DFT results

Compound, Theory, Remark, n-type barrier height [eV], p-type barrier height [eV]
Nb6C5 on a 3C-SiC(110) substrate, r2SCAN with HSE06 band edges, this method failed its lab check, 0.59, 1.63